Simulation summary

- NbMoN (P4/nmm), neutral Mo vacancy, 24-atom cell, from the pure elements: DFT (LDA) (remark: doubtful: it includes the strain energy of another functional's geometry) ΔE_f 3.7 eV
- Sc₄RhNi₂ (No. 166), neutral scandium vacancy (V_Sc) (11-fold site), 28-atom cell, from the pure elements: DFT (r2SCAN) ΔE_f 1.8 eV
- La4InCl5 (C2/m), neutral La vacancy (next to 4 Cl and 2 In), 30-atom cell, from the pure elements: SevenNet-0 (machine-learned potential) (remark: doubtful) ΔE_f 0.1 eV
- BaTm₆Ge₇O₂₄ (No. 11), neutral oxygen vacancy (V_O), site 4f at 0.05 0.06 0.8, O-rich: DFT (r2SCAN) ΔE_f 3.5 eV
- Si₆CGe₅ (No. 21), neutral silicon vacancy (V_Si) (next to 4 Ge), 24-atom cell, from the pure elements: DFT (r2SCAN) (remark: doubtful) ΔE_f 2.5 eV
- Y₆C₃Se₂ (No. 12), neutral carbon vacancy (V_C) (site 2 of 2), 33-atom cell, from the pure elements: DFT (LDA) (remark: doubtful: it includes the strain energy of another functional's geometry) ΔE_f 1.2 eV
- Ti₃W₅ (No. 12), neutral titanium antisite on the tungsten site (Ti_W) (next to 4 Ti and 4 W), 24-atom cell, W-rich: DFT (r2SCAN) ΔE_f 0.3 eV
- Au₃Cu₇ (No. 2), neutral copper antisite on the gold site (Cu_Au) (next to 2 Au and 10 Cu), 30-atom cell, Cu-rich: DFT (r2SCAN) ΔE_f 0.1 eV
- In₄GaB₂As₇ (No. 44), neutral arsenic vacancy (V_As) (next to 4 In), 28-atom cell, from the pure elements: PET-MAD-S 1.6+D3(BJ) (machine-learned potential) ΔE_f 1.7 eV
- LiTaCoAl (F-43m), neutral Li-on-Ta antisite, 32-atom cell, from the pure elements: rev-vdW-DF2 (remark: doubtful) ΔE_f 1.7 eV
- Co₃Al₃Si₄ (No. 229), neutral silicon vacancy (V_Si), Si-rich: DFT (r2SCAN) ΔE_f 2.4 eV
- Ag₂CuAl₂ (No. 44), neutral silver antisite on the aluminum site (Ag_Al) (next to 2 Ag, 6 Al and 4 Cu), 35-atom cell, from the pure elements: DFT (PBEsol) (remark: doubtful) ΔE_f 0.3 eV
- La₂ZrPd₉ (No. 123), neutral lanthanum vacancy (V_La), 24-atom cell, from the pure elements: DFT (r2SCAN) ΔE_f 4.9 eV
- Zr₄SnPN₂ (No. 187), neutral tin vacancy (V_Sn), 32-atom cell, from the pure elements: DFT (r2SCAN) ΔE_f 2.1 eV
- FrY₂F₇ (No. 65), neutral fluorine vacancy (V_F) (site 1 of 3), 30-atom cell, from the pure elements: DFT (r2SCAN) ΔE_f 6.8 eV
- LaCuOS (No. 129), neutral sulfur vacancy (V_S), S-rich: DFT (r2SCAN) ΔE_f 3.1 eV
- Ga₃PAs₂ (No. 20), neutral arsenic antisite on the gallium site (As_Ga) (next to 2 As and 2 P), 24-atom cell, from the pure elements: r2SCAN+D3(BJ) (remark: doubtful: it includes the strain energy of another functional's geometry) ΔE_f 2.6 eV
- La₆Ge₂SbTe₃ (No. 12), neutral tellurium vacancy (V_Te), Te-rich: r2SCAN+rVV10 ΔE_f 4.7 eV
- HgCd₄S₅ (No. 160), neutral sulfur vacancy (V_S), S-rich: hybrid DFT (HSE06) ΔE_f 1.8 eV
- Ga₃AlP₂Sb₂ (No. 156), neutral antimony vacancy (V_Sb) (next to 3 Al and 1 Ga), 32-atom cell, from the pure elements: r2SCAN+rVV10+SOC (remark: doubtful: it includes the strain energy of another functional's geometry) ΔE_f 3.0 eV
- TaCo2Cu (P4/mmm), neutral Co vacancy, 32-atom cell, from the pure elements: r2SCAN+rVV10 (remark: doubtful: it includes the strain energy of another functional's geometry) ΔE_f 2.0 eV
- La₃TiAl₂O₉ (No. 65), neutral lanthanum vacancy (V_La) (site 2 of 2), 30-atom cell, from the pure elements: BEEF-vdW (remark: doubtful: it includes the strain energy of another functional's geometry) ΔE_f 5.4 eV
- InAl₂BAs₄ (No. 160), neutral boron vacancy (V_B), 32-atom cell, from the pure elements: MACE-MPA-0 (machine-learned potential) ΔE_f -1.4 eV
- Ag14GaSn (Amm2), neutral Ag vacancy (site 4 of 7), 32-atom cell, from the pure elements: DFT (LDA) (remark: doubtful: it includes the strain energy of another functional's geometry) ΔE_f 1.2 eV